Crystal  Space group  Case  Theory  Result
Ta2RuPt  Cmmm  +1.6% uniaxial strain along [001]  DFT-r2SCAN  longest Pt–neighbour distance in the first coordination sphere 2.935 Å; mean transverse normal strain -0.550 %
ordered Ta0.5Nb0.5Pt  C2/m, #12  biaxial ε_∥ = +0.8%, (001) plane  DFT-r2SCAN  longest Pt–neighbour distance in the first coordination sphere 2.924 Å; out-of-plane strain ε_⊥ for the (001) orientation -0.587 %
HfTaPt10  C2/m  -1% biaxial strain in the (001) plane  DFT-r2SCAN  longest Pt–neighbour distance in the first coordination sphere 2.931 Å; out-of-plane strain ε_⊥ for the (001) orientation 1.243 %